Simulation summary

AsSe2 (C2/m), (31-2) surface by r2SCAN+D4 -> surface energy 0.17 J/m2
tetragonal SnFeLaN (#129), spins alternating (110) planes by PBEsol -> magnetic moment 0.00 μB per atom
monoclinic In3CuCa2 (#8) by r2SCAN -> average Ca Bader charge 1.36 e, average Cu Bader charge -0.69 e, average In Bader charge -0.68 e
BaSiTeO6 (P-31c), at 600 K by r2SCAN -> frequency below which phonons contribute 50% of κ_L 80 cm-1, frequency below which phonons contribute 90% of κ_L 249 cm-1
cubic CdCu4Sc (#216) by HSE06 -> min. optical phonon freq. at Γ (imag. as negative) 103.0 cm-1
tetragonal SnAlCuSe4 (#82), conduction-band electrons by r2SCAN + SOC (remark: The undoped crystal's own electrons and holes change the coefficient by 10 μV/K or more up to 10¹⁸ per cm³ at 900 K, and the second set's often at heavier doping and lower temperature too. Those values hang on the gap, and on giving electrons and holes the same relaxation time. r2SCAN usually makes a gap too narrow. HSE06 gives these bands a gap of 1.52 eV) -> maximum PF/τ at 300 K with a Seebeck coefficient of at least 100 μV/K in magnitude 1.8 ×10¹⁰ W/(m K² s)
RbTlIn2I6 (R3) by r2SCAN+rVV10 -> n(Rb 4p) per atom summed over filled states 6.0, centroid of the occupied Rb 4p PDOS (E_VBM = 0) -11.01 eV, n(Tl 6s) per atom summed over filled states 2.0, centroid of the occupied Tl 6s PDOS (E_VBM = 0) -4.82 eV, n(Tl 6p) per atom summed over filled states 0.8, n(In 5s) per atom summed over filled states 1.5
AlN (11−20) (wurtzite type)/Al (001) interface by r2SCAN+rVV10 with HSE06 band edges -> Φ_Bn 2.27 eV; vs experimental value: Al on AlN: Schottky barrier for electrons = 1.76 eV (film)
hexagonal Co (11-20) surface (#191), 9.7 Å film by HSE06 -> highest spin moment of any atom 2.138 μB
quadruple perovskite Fe4Cu3TbO12 by HSE06 (remark: 4f moments left out) -> highest Fe on-site moment magnitude within atom-centered spheres 3.97 μB
Sc5Ir2Sn4 (Pbam), 193Ir Mössbauer spectrum by r2SCAN -> iridium isomer shift referenced to metallic iridium 0.95 mm/s
Rb2HgNiF6 (Fm-3m) by HSE06 -> highest Ni on-site moment magnitude within atom-centered spheres 1.75 μB
tetragonal SnCa2O4 (#138) by r2SCAN (remark: has imaginary modes; without LO-TO splitting) -> ω_max(Γ) 773 cm-1
Ba3GeO4 (R3m), (11-20) surface by r2SCAN (remark: on (11−20), with the saddle 0.24 eV below the gas) -> r2SCAN E_act for surface dissociation of NH3 (gas-phase initial state) 0.00 eV
CuNbS3 (P21/m) by r2SCAN+D3(BJ) -> mass per unit volume 5.100 g cm⁻³, mean nearest-neighbour distance 2.314 Å, a-axis length 7.075 Å, lattice constant b 3.392 Å, c lattice constant 7.528 Å, ∠(a, c) of the conventional cell 114.4 degrees
KMoO2(PO4) (Fddd) by r2SCAN -> calculated energy band gap 3.16 eV